DFT results

At the r2SCAN level, La₂PtCu₄Ga₃ [P4̄m2] shows a R at λ = 450 nm of 51 %, a R at λ = 550 nm of 57 %, a R at λ = 633 nm of 62 % and a R at λ = 650 nm of 62 %.
At the HSE06 level, P at the N position (P_N) in Ba₂IrAgN [P4/mmm] (1 in 6) shows a DOS near EF (about ±0.4 eV) of 0.343 states/eV per atom.